DFT results

compound; symmetry; case; method; remark; electron conductivity effective mass (HSE06) [m₀]
chalcopyrite LiInSe2; -; -; a thermal average over PBEsol's bands (fitted to HSE06's); -; 0.261
Al1 P1 Si1; R3m, #160; -; a thermal average over PBEsol's bands (fitted to HSE06's); not converged; 0.428
ordered Mg0.5Zn0.5Se; P-4m2, #115; carriers: electrons; a thermal average over PBEsol's bands (fitted to HSE06's); -; 0.182
Cd2SeS; I-42d; carriers: both; a thermal average over PBEsol's bands (fitted to HSE06's); -; 0.147